| crystal | symmetry | theory | density of states N(E) averaged over approximately EF ± 0.2 eV [states/eV per atom] | Voigt–Reuss–Hill shear modulus [GPa] | modulus of elasticity (Hill average) [GPa] | second-order elastic constant C11 [GPa] | second-order elastic constant C12 [GPa] | second-order elastic constant C13 [GPa] |
|---|---|---|---|---|---|---|---|---|
| Au2InSn | P-6m2 | DFT (PBEsol) | 0.311 | 22.45 | 62.24 | 106.6 | 86.60 | 70.94 |